Crystal; Method; Remark; Vibrational contribution to the entropy at 300 K [k_B per atom]; Zero-point vibrational energy [meV per atom]
Al17Si11.9Hf7.2O63.8 glass; r2SCAN+rVV10; a learned potential made the glass; 1.80; 90.7
amorphous Si89Ba11 oxide; r2SCAN+rVV10; a learned potential made the glass; 1.89; 99.9
non-crystalline tungsten-cobalt-silicon (56 at.% W, 39 at.% Co and 5 at.% Si); r²SCAN; "a learned potential made the glass; some cells are partly ordered"; 4.08; 31.9
non-crystalline copper-palladium-zirconium-boron (59 at.% Cu, 13 at.% Pd, 7 at.% Zr and 21 at.% B); r²SCAN; a learned potential made the glass; 3.66; 41.2
amorphous Bi58Pb42 oxide; r2SCAN+rVV10; a learned potential made the glass; 3.90; 44.6
Zn29.2In11.2Sn4.5O55.1 glass; r2SCAN+rVV10; a learned potential made the glass; 2.75; 59.1
germanium-antimony-tellurium-selenium glass (7 at.% Ge, 54 at.% Sb, 25 at.% Te and 14 at.% Se); r2SCAN+rVV10; a learned potential made the glass; 5.74; 19.1
Ta14Te17.1O69 glass; r2SCAN+rVV10; a learned potential made the glass; 2.67; 66.8